First-principles data

trigonal indium gallium aluminum phosphide (In2GaAlP4) (P3m1); DFT-r2SCAN; unit cell volume 184.2 Å³; number of formula units Z 1
B2 OsZr; revPBE; unit cell volume (2 atoms) 35.76 Å³
cubic intermetallic VAg3 (Pm-3m); DFT (LDA); unit cell volume (Z = 1) 63.67 Å³
orthorhombic indium gallium nitride (In2GaN3) (Immm); DFT-PBEsol; unit cell volume 139.0 Å³; number of atoms in the cell 12
rhombohedral B2NP (R3m); DFT-PBEsol; unit cell volume (hexagonal axes) 104.5 Å³; number of atoms in the cell 12
orthorhombic mercury arsenide (HgAs2) (Pna2_1); DFT-r2SCAN; unit cell volume 331.5 Å³; number of atoms in the cell 12
monoclinic yttrium lutetium silicide (YLuSi2) (Pm); PET-MAD-S 1.6 (machine-learned potential); unit cell volume 82.96 Å³; number of formula units Z 1
rhombohedral CdBe4S3Se2 (R3m); DFT-r2SCAN; unit cell volume (hexagonal axes) 525.0 Å³; number of atoms in the cell 30
AgBiSnSe4 (Imma); r2SCAN+rVV10; unit cell volume (28 atoms) 773.6 Å³
Cs2CdClF3 (Immm); PBE+D3(BJ); unit cell volume 349.9 Å³; number of formula units Z 2
Zr3TiC2Ge2 (P3m1); PET-MAD-S 1.6 (machine-learned potential); unit cell volume 125.9 Å³; number of formula units Z 1
trigonal lanthanum aluminum lead germanide (LaAlPbGe) (P3m1); DFT-r2SCAN; unit cell volume (8 atoms) 214.9 Å³
tetragonal intermetallic WAg (P4/nmm); PET-OMAD-S (machine-learned potential); unit cell volume (8 atoms) 131.0 Å³
monoclinic BaSrGeAs2 (P2_1); MACE-MPA-0 (machine-learned potential); unit cell volume 606.1 Å³; number of formula units Z 4; volume per atom 30.31 Å³
rock salt ScN; r2SCAN+rVV10; unit cell volume 90.48 Å³; number of formula units Z 4
cubic cesium vanadium chloride (CsVCl6) (F-43m); DFT (LDA); unit cell volume (Z = 4) 829.2 Å³
rhombohedral Cd4HgS4Se (R3m); r2SCAN0+SOC; unit cell volume (hexagonal axes) 773.7 Å³; number of formula units Z 3; volume per atom 25.79 Å³
monoclinic BiAsSe3 (P2_1/m); SCAN+rVV10; unit cell volume 268.7 Å³; number of formula units Z 2
tetragonal thallium lead bismuth oxide (TlPb3BiO5) (P4/nmm); r2SCAN+rVV10; unit cell volume 396.4 Å³; number of formula units Z 2
Al3AsSb2 (P3m1); DFT-r2SCAN; unit cell volume 326.7 Å³; number of formula units Z 2
Mg2CdZnTe4 (Pmm2); DFT-HSE06; unit cell volume 262.8 Å³; number of atoms in the cell 8
tetragonal intermetallic CrPt (P4/mmm); MACE-MPA-0 (machine-learned potential) (remark: not the ground state); unit cell volume (2 atoms) 28.72 Å³; volume per atom 14.36 Å³
tetragonal LaCo2GeP (I4mm); MACE-MPA-0 (machine-learned potential); unit cell volume (Z = 2) 161.0 Å³
rhombohedral bismuth antimonide (Bi3Sb) (R3m); DFT-PBEsol; unit cell volume (hexagonal axes, 12 atoms) 400.1 Å³; volume per atom 33.34 Å³